Simulation summary

Calculations on ScTaC2 (R-3m) with PBE yield a volume of the unit cell (hexagonal axes, Z = 3) of 140.8 Å³ and a volume per atom of 11.74 Å³.